## AgCo2Al3 (P2/m)
PET-OMat-S (machine-learned potential) results
unit cell volume: 81.07 Å³
number of atoms in the cell: 6